Computed values

| crystal | symmetry | theory | largest atomic magnetic moment [Bohr magnetons] | spontaneous magnetization [T] | magnitude of the spin polarization at the Fermi level [%] | energy of the lowest non-ferromagnetic order relative to the ferromagnetic state [meV per magnetic atom] |
|---|---|---|---|---|---|---|
| Ca2Mn2CoAs3 | Cmcm | DFT-r2SCAN | 4.03 | 0.00 | 0.0 | -316 |